orthorhombic In3PTe3 (space group Pmn21, no. 31) | r2SCAN+rVV10 | total magnetic moment per formula unit: 0.00 μB